{"formula": "tetragonal W2NbIr", "sg": "No. 131", "case": "at the lattice parameters of Ta2NbIr", "xc": "r²SCAN", "mean density of states in a window of roughly ±0.2 eV centred on EF [states/eV per atom]": 1.150}
{"formula": "cubic ScCu4Al", "sg": "No. 216", "xc": "PBEsol", "mean density of states in a window of roughly ±0.2 eV centred on EF [states/eV per atom]": 0.176, "polycrystalline shear modulus in the Voigt-Reuss-Hill approximation [GPa]": 65.45, "VRH-averaged elastic modulus E [GPa]": 169.3, "elastic stiffness coefficient c11 [GPa]": 201.4, "elastic stiffness coefficient c12 [GPa]": 104.1, "elastic stiffness coefficient c44 [GPa]": 79.84}
{"formula": "tetragonal Hf2VAu", "sg": "No. 123", "case": "at the lattice parameters of Ti2VAu", "xc": "LDA (VWN)", "mean density of states in a window of roughly ±0.2 eV centred on EF [states/eV per atom]": 0.910, "⟨vF⟩ [10⁵ m/s]": 3.723}
{"formula": "tetragonal MgScBi", "sg": "No. 129", "xc": "SCAN", "mean density of states in a window of roughly ±0.2 eV centred on EF [states/eV per atom]": 0.792}
{"formula": "orthorhombic Mo4Al3Pt", "sg": "No. 42", "xc": "LAK", "mean density of states in a window of roughly ±0.2 eV centred on EF [states/eV per atom]": 0.470}
{"formula": "cubic TiCo5", "sg": "No. 216", "xc": "r²SCAN", "remark": "doubtful", "mean density of states in a window of roughly ±0.2 eV centred on EF [states/eV per atom]": 0.998, "spin polarization near the Fermi level [%]": -57.00, "polycrystalline shear modulus in the Voigt-Reuss-Hill approximation [GPa]": 79.43, "VRH-averaged elastic modulus E [GPa]": 207.4, "elastic stiffness coefficient c11 [GPa]": 258.5, "elastic stiffness coefficient c12 [GPa]": 137.3}
{"formula": "Pt5PdCu4", "sg": "P4/mmm", "case": "(110) surface, 3.9 Å film", "xc": "r²SCAN", "remark": "doubtful", "mean density of states in a window of roughly ±0.2 eV centred on EF [states/eV per atom]": 1.332}
{"formula": "rhombohedral Au2ZnSb", "sg": "No. 160", "xc": "PBEsol", "mean density of states in a window of roughly ±0.2 eV centred on EF [states/eV per atom]": 0.360, "⟨vF⟩ [10⁵ m/s]": 8.836, "polycrystalline shear modulus in the Voigt-Reuss-Hill approximation [GPa]": 13.79, "VRH-averaged elastic modulus E [GPa]": 39.47, "elastic stiffness coefficient c11 [GPa]": 97.75, "elastic stiffness coefficient c12 [GPa]": 89.46}
{"formula": "B11 TiAu", "sg": "No. 129", "case": "+1.6% uniaxial deformation along [001], cell otherwise fixed", "xc": "PBEsol", "mean density of states in a window of roughly ±0.2 eV centred on EF [states/eV per atom]": 0.517, "⟨vF⟩ [10⁵ m/s]": 4.012, "E(ε) − E(0) [meV atom⁻¹]": 2.826, "longitudinal stress in uniaxial tension (+) or compression (−) [GPa]": 3.359}
{"formula": "D022 NbPd3", "sg": "No. 139", "case": "-1.5% (110) biaxial strain", "xc": "MS0", "mean density of states in a window of roughly ±0.2 eV centred on EF [states/eV per atom]": 0.416, "⟨vF⟩ [10⁵ m/s]": 4.811}
{"formula": "(100) tetragonal Hf4Fe surface", "sg": "No. 87", "case": "11.5 Å thick", "xc": "HSE06", "mean density of states in a window of roughly ±0.2 eV centred on EF [states/eV per atom]": 0.690, "spin polarization near the Fermi level [%]": 3.30, "largest on-site spin moment [Bohr magnetons]": 1.898}
{"formula": "(101) tetragonal Ti4CuBi2 surface", "sg": "No. 140", "case": "6.5 Å thick", "xc": "r²SCAN", "mean density of states in a window of roughly ±0.2 eV centred on EF [states/eV per atom]": 1.308}
{"formula": "CsCl-type RhAl", "case": "under uniaxial strain of -1% in the [110] direction", "xc": "PBEsol", "mean density of states in a window of roughly ±0.2 eV centred on EF [states/eV per atom]": 0.295, "⟨vF⟩ [10⁵ m/s]": 5.391, "E(ε) − E(0) [meV atom⁻¹]": 1.164, "longitudinal stress in uniaxial tension (+) or compression (−) [GPa]": -2.842}
{"formula": "hexagonal HfSe", "sg": "No. 187", "xc": "BEEF-vdW", "mean density of states in a window of roughly ±0.2 eV centred on EF [states/eV per atom]": 0.091}
{"formula": "tetragonal Ni2B", "sg": "No. 140", "xc": "SCAN", "mean density of states in a window of roughly ±0.2 eV centred on EF [states/eV per atom]": 0.577}
{"formula": "monoclinic Ti3MoAl4", "sg": "No. 5", "xc": "r²SCAN+SOC", "mean density of states in a window of roughly ±0.2 eV centred on EF [states/eV per atom]": 0.794}
{"formula": "V4N", "sg": "Pm-3m", "xc": "LDA (VWN)", "mean density of states in a window of roughly ±0.2 eV centred on EF [states/eV per atom]": 1.276}
{"formula": "cubic ScMnNi4", "sg": "No. 216", "xc": "r²SCAN+rVV10", "mean density of states in a window of roughly ±0.2 eV centred on EF [states/eV per atom]": 0.723, "spin polarization near the Fermi level [%]": -64.07, "largest on-site spin moment [Bohr magnetons]": 4.009}
{"formula": "alpha-VIr", "sg": "No. 65", "case": "under uniaxial strain of -1% in the [100] direction", "xc": "revTPSS", "remark": "doubtful: the average over energy may be far from the value at the Fermi level itself, and can even change the other way", "mean density of states in a window of roughly ±0.2 eV centred on EF [states/eV per atom]": 0.598}
{"formula": "rhombohedral Zn3Al4Ga", "sg": "No. 166", "case": "+2.4% [1-100]/[11-20] shear strain", "xc": "PBEsol", "mean density of states in a window of roughly ±0.2 eV centred on EF [states/eV per atom]": 0.345, "E(ε) − E(0) [meV atom⁻¹]": 0.385, "shear stress σs [GPa]": 0.424}
{"formula": "tetragonal Ta2Si3C4Ge", "sg": "No. 119", "case": "-1.5% (110) biaxial strain", "xc": "HSE06", "mean density of states in a window of roughly ±0.2 eV centred on EF [states/eV per atom]": 0.396, "E(ε) − E(0) [meV atom⁻¹]": 4.762, "average in-plane stress (σxx + σyy)/2 (tensile > 0) [GPa]": -3.795}
{"formula": "MnFe3PtPd", "case": "(110) film, about 8 Å thick (on the ordered crystal's own axes), with Ni for the outermost Mn", "xc": "vdW-DF2", "remark": "doubtful", "mean density of states in a window of roughly ±0.2 eV centred on EF [states/eV per atom]": 1.125, "spin polarization near the Fermi level [%]": -37.35, "largest on-site spin moment [Bohr magnetons]": 2.807}
{"formula": "tetragonal LaAgSi", "sg": "No. 109", "case": "at the lattice parameters of LaZnSi", "xc": "r²SCAN+SOC", "mean density of states in a window of roughly ±0.2 eV centred on EF [states/eV per atom]": 0.652}
{"formula": "CaCd2Ag2", "sg": "I4/mmm", "case": "on the lattice of CaAu2Ag2", "xc": "HSEsol+SOC", "mean density of states in a window of roughly ±0.2 eV centred on EF [states/eV per atom]": 0.394}
{"formula": "(101) tetragonal Nb4NiP surface", "sg": "No. 124", "case": "5.8 Å thick", "xc": "PBEsol", "mean density of states in a window of roughly ±0.2 eV centred on EF [states/eV per atom]": 1.191}
{"formula": "Ta2CSeTe", "case": "sheet", "xc": "r²SCAN+D3(BJ)", "mean density of states in a window of roughly ±0.2 eV centred on EF [states/eV per atom]": 0.187}
{"formula": "HfV3In2C2", "sg": "P3m1", "xc": "optB86b-vdW", "mean density of states in a window of roughly ±0.2 eV centred on EF [states/eV per atom]": 0.699}
{"formula": "MgRhZn", "sg": "Imma", "case": "on the lattice of MgAgZn", "xc": "PBEsol", "mean density of states in a window of roughly ±0.2 eV centred on EF [states/eV per atom]": 0.805, "Drude plasma energy ħω_p averaged over directions [eV]": 4.609, "orientation-averaged ρλ product [10⁻¹⁶ Ω m²]": 11.58}
{"formula": "Ti2As", "sg": "I4/mmm", "xc": "r²SCAN+rVV10", "mean density of states in a window of roughly ±0.2 eV centred on EF [states/eV per atom]": 0.642}
{"formula": "(010) monoclinic MnFeS3 surface", "sg": "No. 11", "case": "6.5 Å thick", "xc": "HSE06", "mean density of states in a window of roughly ±0.2 eV centred on EF [states/eV per atom]": 0.102, "spin polarization near the Fermi level [%]": 100, "largest on-site spin moment [Bohr magnetons]": 3.307}
{"formula": "trigonal HfVW", "sg": "No. 156", "case": "at the lattice parameters of TiVW", "xc": "LAK", "mean density of states in a window of roughly ±0.2 eV centred on EF [states/eV per atom]": 0.984, "⟨vF⟩ [10⁵ m/s]": 3.283}
{"formula": "(110) tetragonal V4CrCo surface", "sg": "No. 123", "case": "6.1 Å thick", "xc": "r²SCAN", "remark": "doubtful", "mean density of states in a window of roughly ±0.2 eV centred on EF [states/eV per atom]": 0.832, "spin polarization near the Fermi level [%]": 8.23, "largest on-site spin moment [Bohr magnetons]": 2.702}